{"formula": "CaI2·2H2O", "sg": "C2/m, no. 12", "xc": "r2SCAN+rVV10", "rms displacement of Ca along the a axis at 298 K [Å]": 0.174, "rms displacement of Ca along the b axis at 298 K [Å]": 0.184, "Ca c-axis RMS displacement at 298 K [Å]": 0.158, "rms displacement of O along the a axis at 298 K [Å]": 0.262, "rms displacement of O along the b axis at 298 K [Å]": 0.185, "O c-axis RMS displacement at 298 K [Å]": 0.264}